DFT results

[r2SCAN] fluorite-type PtGa2: lowest ω_opt(Γ) (< 0 if imaginary) = 164.7 cm⁻¹
[PBE against the same mixture] SrAg4Sb2 [No. 166], compare: mixture: PBE energy relative to the mixture of competing phases = 12 meV per atom
[PBE] Ca2AuBi [No. 225]: atomic volume = 27.6 A^3/atom
[r2SCAN+rVV10] TlLuSe2 [R-3m]: effective hole mass mh* along the direction of largest mass = 0.48 m_e, energy separation between the highest and second-highest valence bands at the VBM k-point = 1.05 eV, minimum CB to CB+1 separation ΔE_min around the CBM = 0.25 eV, minimum splitting between the top two valence bands near the VBM = 0.95 eV, energy of the lowest opposite-spin conduction state above the conduction band minimum = 0.00 eV, magnitude of the exchange splitting of the valence band edge = 0.00 eV
[r2SCAN+rVV10] BiInTe2 [No. 166]: shear modulus G = 25 GPa, tensile modulus = 61 GPa
[r2SCAN] NaNi2As2 [No. 139]: total magnetic moment per atom = 0.00 μB/atom
[optB88-vdW] copper tantalum sulfide (Cu3TaS4) [No. 121]: calculated direct band gap = 0.773 eV
[r2SCAN] MgMnF4 [I41md]: largest atomic magnetic moment = 4.19 μ_B, saturation magnetization = 0.00 T, FM stabilisation energy against the most favourable competing order = -15.9 meV per magnetic atom
[r2SCAN+rVV10] LaIn3 [No. 221]: density = 7.55 g/cm³, E_coh = 3.64 eV per atom, DOS at EF = 0.57 per eV per atom
[optB86b-vdW] zinc-blende aluminium antimonide (1 1 0), 17.5 Å film: surface ionization potential (IP) = 4.96 eV; vs lab value: surface ionisation energy = 5.22 eV (single crystal, (110) face, 2e+17 carriers per cm³, 300 K, p-type, photoemission threshold)
[LDA (VWN)] fluorite-type AuGa2, +3% biaxial strain in the (001) plane: calculated electronic band gap = 0.00 eV; vs lab value: unstrained AuGa2 (CaF2 type, Fm-3m): band gap = 0 eV (a metal, no gap)
[r2SCAN] Mg2Si [Pnma], (100) surface: r2SCAN activation energy for H2 dissociation from the gas phase = 0.77 eV, energy of dissociatively adsorbed H2 with adjacent fragments, using the r²SCAN functional = 0.34 eV, H2 dissociation TS energy (r2SCAN) = 0.77 eV